According to r2SCAN, NaC₂O₃N₂H₃ (space group P2₁/m) has a vibrational Helmholtz free energy at 50 K of 167 meV per atom, a vibrational Helmholtz free energy at 100 K of 165 meV per atom, a vibrational Helmholtz free energy at 200 K of 158 meV per atom, a vibrational Helmholtz free energy at 298 K of 146 meV per atom, a vibrational Helmholtz free energy at 600 K of 85 meV per atom and a vibrational Helmholtz free energy at 1000 K of -38 meV per atom.